DFT results

| crystal | space group | theory | result |
|---|---|---|---|
| CaCuAu | C2/m | r2SCAN | mean Bader charge (Ca) 1.41 e; mean Bader charge (Cu) -0.33 e; mean Bader charge (Au) -1.08 e |
| TiIrAuZn | P4mm | r2SCAN | mean Bader charge (Ti) 1.53 e; mean Bader charge (Ir) -1.21 e; mean Bader charge (Au) -0.85 e; mean Bader charge (Zn) 0.52 e |
| cubic CaYZnAl | F$\bar{4}$3m | r2SCAN | mean Bader charge (Ca) 1.29 e; mean Bader charge (Y) 1.41 e; mean Bader charge (Zn) -1.10 e; mean Bader charge (Al) -1.60 e |
| monoclinic SrCuMnTe$_3$ | P2$_1$/m | r2SCAN+rVV10 | mean Bader charge (Sr) 1.45 e; mean Bader charge (Cu) 0.14 e; mean Bader charge (Mn) 1.02 e; mean Bader charge (Te) -0.87 e |
| trigonal Zr$_3$BrCl$_7$ | P3m1 | r2SCAN+rVV10 | mean Bader charge (Zr) 1.81 e; mean Bader charge (Br) -0.62 e; mean Bader charge (Cl) -0.69 e |
| monoclinic LiGd(CN$_2$)$_2$ | P2$_1$/m | r2SCAN | mean Bader charge (Li) 0.89 e; mean Bader charge (Gd) 2.17 e; mean Bader charge (C) 1.74 e; mean Bader charge (N) -1.63 e |
| orthorhombic SrPd$_4$P$_2$ | Cmmm | r2SCAN | mean Bader charge (Sr) 1.41 e; mean Bader charge (Pd) -0.19 e; mean Bader charge (P) -0.33 e |
| monoclinic Mg$_4$Ag$_5$Au | C2/m | r2SCAN | mean Bader charge (Mg) 1.57 e; mean Bader charge (Ag) -0.92 e; mean Bader charge (Au) -1.68 e |
| Y2CuZn4Al3 | P-4m2 | r2SCAN | mean Bader charge (Y) 1.65 e; mean Bader charge (Cu) -0.52 e; mean Bader charge (Zn) -1.29 e; mean Bader charge (Al) 0.79 e |
| monoclinic Ag$_3$MnCr$_2$Se$_6$ | C2/m | r2SCAN | mean Bader charge (Ag) 0.45 e; mean Bader charge (Mn) 1.19 e; mean Bader charge (Cr) 1.25 e; mean Bader charge (Se) -0.84 e |
| monoclinic La$_4$RhPS$_2$ | P2/m | r2SCAN+rVV10 | mean Bader charge (La) 1.60 e; mean Bader charge (Rh) -1.70 e; mean Bader charge (P) -1.80 e; mean Bader charge (S) -1.46 e |
| YNi3Si2 | P63/mmc | r2SCAN | mean Bader charge (Y) 1.74 e; mean Bader charge (Ni) -0.55 e; mean Bader charge (Si) -0.05 e |
| monoclinic Rb$_2$Bi$_2$S$_3$F$_2$ | C2/m | r2SCAN+rVV10 | mean Bader charge (Rb) 0.86 e; mean Bader charge (Bi) 1.53 e; mean Bader charge (S) -1.05 e; mean Bader charge (F) -0.80 e |
| CeAu2Al2 | P4/nmm | r2SCAN | mean Bader charge (Ce) 1.58 e; mean Bader charge (Au) -2.42 e; mean Bader charge (Al) 1.63 e |
| monoclinic La$_3$AuC | C2/m | r2SCAN | mean Bader charge (La) 1.19 e; mean Bader charge (Au) -1.56 e; mean Bader charge (C) -1.99 e |
| triclinic C$_{10}$H$_9$N$_3$O$_2$ | P$\bar{1}$ | r2SCAN+rVV10 | mean Bader charge (C) 0.14 e; mean Bader charge (H) 0.09 e; mean Bader charge (O) -0.50 e; mean Bader charge (N) -0.41 e |
| Cu2Ga2Se7Cl8 | C2/c | r2SCAN+rVV10 | mean Bader charge (Cu) 0.56 e; mean Bader charge (Ga) 1.65 e; mean Bader charge (Se) 0.05 e; mean Bader charge (Cl) -0.60 e |
| C4H5N5O2 | P21/c | r2SCAN+rVV10 | mean Bader charge (C) 0.94 e; mean Bader charge (H) 0.57 e; mean Bader charge (O) -1.25 e; mean Bader charge (N) -0.83 e |
| monoclinic Cs$_6$I$_3$Cl$_2$F | C2/m | r2SCAN+rVV10 | mean Bader charge (Cs) 0.83 e; mean Bader charge (I) -0.80 e; mean Bader charge (Cl) -0.86 e; mean Bader charge (F) -0.90 e |
| orthorhombic YZn$_2$Al | Cmcm | r2SCAN | mean Bader charge (Y) 1.63 e; mean Bader charge (Zn) -1.07 e; mean Bader charge (Al) 0.52 e |
| cubic CaYMgIn | F$\bar{4}$3m | r2SCAN | mean Bader charge (Ca) 1.27 e; mean Bader charge (Y) 1.22 e; mean Bader charge (Mg) -0.23 e; mean Bader charge (In) -2.26 e |
| Y4PdTe | Pnma | r2SCAN | mean Bader charge (Y) 1.14 e; mean Bader charge (Pd) -2.73 e; mean Bader charge (Te) -1.82 e |
| Ba3AuO | C2/m | r2SCAN+rVV10 | mean Bader charge (Ba) 1.12 e; mean Bader charge (Au) -1.87 e; mean Bader charge (O) -1.49 e |
| triclinic Ca$_2$CuIrO$_6$ | P$\bar{1}$ | r2SCAN+U | mean Bader charge (Ca) 1.62 e; mean Bader charge (Cu) 1.26 e; mean Bader charge (Ir) 2.25 e; mean Bader charge (O) -1.13 e |